At the r2SCAN meta-GGA level, Mn5Si3-type Y5Si3 shows a volume of the conventional unit cell of 396.2 Å³ and a number of formula units Z of 2. According to r²SCAN+D3(BJ), Na2PtI2Br4 [#2] has a volume of the conventional unit cell of 273.6 Å³ and a number of formula units Z of 1. At the DFT (PBE) level, Ta3Ga2 [#127] shows a volume of the conventional unit cell of 168.7 Å³ and a number of formula units Z of 2. At the DFT (PBEsol) level, CaCuZnAl [#160] shows a volume of the conventional unit cell (hexagonal axes, Z = 3) of 234.9 Å³. According to r2SCAN meta-GGA, Ca5Pt3 [#140] has a volume of the conventional unit cell of 774.7 Å³ and a number of formula units Z of 4. According to r2SCAN meta-GGA, Mn2FePb3 [#65] (remark: doubtful) has a volume of the conventional unit cell of 267.3 Å³ and a number of atoms in the cell of 12. At the r²SCAN+rVV10 level, lead scandium antimonate [#225] shows a volume of the conventional unit cell (Z = 4) of 527.6 Å³. According to r2SCAN meta-GGA, ScB3C3 [Pm-3n] has a volume of the conventional unit cell (14 atoms) of 104.7 Å³.